Simulation summary

| Crystal | Symmetry | Case | Functional | ΔE vs. Cm order [meV per atom] |
|---|---|---|---|---|
| InAl4AsPSb3 | No. 1 | P1-type order, 60% pairs of dissimilar atoms | GGA-PBEsol | 0.407 |